DFT results

| Crystal | Space group | System | Theory | Remark | Result |
|---|---|---|---|---|---|
| MgGeTe2 | R-3m | - | AM05 | - | lowest zone-centre optic mode frequency (negative when imaginary) 75.04 cm-1 |
| Pd5B2 on top of SiGe(110) | - | - | r2SCAN meta-GGA | - | interfacial energy γ -0.34 J/m² |
| Ca2ZrTiAs4 | No. 10 | - | r2SCAN meta-GGA | metallic, and in good metals electrons carry most of the heat | Pugh's ratio B/G 1.56; P-wave velocity VP 5.42 km s⁻¹; transverse sound velocity 3.19 km s⁻¹; vm 3.53 km s⁻¹; θ_Debye 374 K; κL,min 0.83 W m⁻¹ K⁻¹ |
| Ca3TeSe2 | No. 70 | - | r2SCAN meta-GGA | - | E_form -2.17 eV/atom |
| ZnBe2S3 | No. 43 | - | r2SCAN meta-GGA | - | elastic modulus c11 174 GPa; elastic modulus c12 32.0 GPa; elastic modulus c13 65.1 GPa; elastic modulus c22 176 GPa; elastic modulus c23 64.8 GPa; elastic modulus c33 138 GPa |
| Cr2TiS4 | No. 12 | - | r2SCAN meta-GGA | - | elastic modulus c46 5.0 GPa |
| skutterudite PrOs4As12 | - | - | r2SCAN meta-GGA | - | interband imaginary permittivity ε″ at 0.5 eV 11; interband imaginary permittivity ε″ at 0.75 eV 3.2; interband imaginary permittivity ε″ at 1 eV 4.3; interband imaginary permittivity ε″ at 1.25 eV 4.3; interband imaginary permittivity ε″ at 1.5 eV 12; interband imaginary permittivity ε″ at 2 eV 13 |
| Sr4HgSn2 | No. 166 | - | r2SCAN meta-GGA | - | average Sr Bader charge 1.32 e; average Hg Bader charge -0.83 e; average Sn Bader charge -2.23 e |
| Ge4SeS3 | Pm | holes | r²SCAN + SOC | The undoped crystal's own electrons and holes change the coefficient by 10 μV/K or more up to 10¹⁹ per cm³ at 900 K, and the second set's often at heavier doping and lower temperature too. Those values hang on the gap, and on giving electrons and holes the same relaxation time. r2SCAN usually makes a gap too narrow. HSE06 gives these bands a gap of 1.05 eV | peak thermoelectric power factor per relaxation time at 300 K 21 ×10¹⁰ W/(m K² s); peak thermoelectric power factor per relaxation time at 600 K 58 ×10¹⁰ W/(m K² s); peak thermoelectric power factor per relaxation time at 900 K 92 ×10¹⁰ W/(m K² s) |
| C10H12S3 | No. 12 | - | r²SCAN+rVV10 | - | average QTAIM atomic volume of C 9.3 Å3; average QTAIM atomic volume of H 6.7 Å3; average QTAIM atomic volume of S 25.3 Å3 |
| Zn3Al5 | No. 123 | (100) surface plane, top layer half a layer of Zn2Al2, then ZnAl3 | r2SCAN meta-GGA | - | workfunction 4.17 eV |
| 2H-MoS2 | No. 194 | Cl_S–H_i pair | HSE06 hybrid DFT | - | E_bind for (Cl_S–H_i) (q = +2) formed from Cl_S (q = +1) + H_i (q = +1) (> 0 is attractive) -0.18 eV; E_bind for (Cl_S–H_i) (q = 0) formed from Cl_S (q = 0) + H_i (q = 0) (> 0 is attractive) 0.54 eV; E_bind for (Cl_S–H_i) (q = -1) formed from Cl_S (q = 0) + H_i (q = -1) (> 0 is attractive) 0.55 eV |
| Cu | No. 225 | vanadium at a substitutional site, 12.5% V-doped | PBEsol+DMFT | - | largest screened d-shell local moment in the paramagnetic phase 2.911 μB; highest instantaneous on-site magnetic moment of the d electrons 3.202 μB |
| Rb2CaZn2S4 | No. 12 | - | HSE06 hybrid DFT | - | calculated band gap 3.45 eV |
| trirutile-type Bi2MgO6 | - | temperature: 300, grain: 50, mass of: Mg, mass: 209.0 | Boltzmann equation in r²SCAN, with Mg's mass set to 209 | - | relative coherence contribution to the lattice thermal conductivity at 300 K (BTE, r2SCAN, one element's mass changed) 2.08 %; Γ_4ph/Γ_total of heat-carrying phonons at 300 K (r2SCAN, BTE, mass of one element changed) 6.5 %; Λ50 at 300 K (phonon BTE, r2SCAN, mass of one element changed) 56.9 nm; κL along a at 300 K (BTE, r2SCAN, one element's mass modified) 12.60 W m⁻¹ K⁻¹; κL along b at 300 K (r2SCAN, phonon BTE, modified mass for one element) 12.60 W m⁻¹ K⁻¹; c-axis lattice thermal conductivity at 300 K from the Boltzmann transport equation in r2SCAN with the atomic mass of one element altered 12.14 W m⁻¹ K⁻¹ |
| Cmc21 Si2N2O(100) on Cmc21 Mg2PN3(100) | - | - | r²SCAN+rVV10 | - | shortest film–substrate distance 1.89 Å |
| CeBiNSe2 | No. 129 | - | r²SCAN+rVV10 | - | calculated Eg^dir 0.85 eV; calculated E_gap with SO coupling 0.18 eV |
| P21/c Mg3P2O8(011) on P2/c ZnWO4(110), fit 2 | - | - | r²SCAN+rVV10 | - | separation work 0.612 J/m²; shortest film–substrate distance 1.83 Å; interface dipole potential 0.249 eV |
| amorphous Si69N16H15 at 2.211 g/cm³ | - | - | r²SCAN+rVV10 | a learned potential made the glass | harmonic heat capacity at 100 K 0.282 kJ/(kg K); harmonic heat capacity at 150 K 0.454 kJ/(kg K); harmonic heat capacity at 200 K 0.592 kJ/(kg K); harmonic heat capacity at 250 K 0.697 kJ/(kg K); harmonic heat capacity at 300 K 0.776 kJ/(kg K); harmonic heat capacity at 400 K 0.882 kJ/(kg K) |
| Ta2FeCoNi4 | No. 65 | - | PET-OMat-S (machine-learned potential) | - | aggregate shear-wave velocity VS 2.787 km s⁻¹; θD^el 400.5 K |
| Ni9AlGe2 | No. 123 | - | r²SCAN + SOC | - | spin magnetization μ₀M 0.13 T |
| HfNbN2 | No. 194 | - | HSE06 hybrid DFT | doubtful: it includes the strain energy of another functional's geometry | E_form -1.40 eV/atom |
| PbSi5 | No. 42 | -3% [100] uniaxial strain | AM05 | - | average DOS within approximately ±0.4 eV of the Fermi level 0.165 states/eV per atom |
| TaMn3Ni12 | No. 123 | (114) surface plane | r2SCAN meta-GGA | - | workfunction 4.72 eV |